DFT results

We ran GGA-PBE on KLiPb2Cl6 (space group P4/mmm, #123) and found that its cell volume is 363.3 Å³ and its number of formula units Z is 1.
We ran HSE on Cu2CdSnS2Se2 (space group Amm2, #38) and found that its volume of the conventional unit cell is 739.2 Å³ and its number of atoms in the cell is 32.
When rock salt cesium fluoride is calculated with GGA-PBE, the volume of the conventional unit cell is 234.3 Å³, the number of formula units Z is 4 and the volume per atom is 29.29 Å³.
When MgPt2Au8 (space group C2/m, #12) is calculated with r²SCAN, the conventional cell volume is 372.5 Å³, the number of atoms in the cell is 22 and the volume per atom is 16.93 Å³.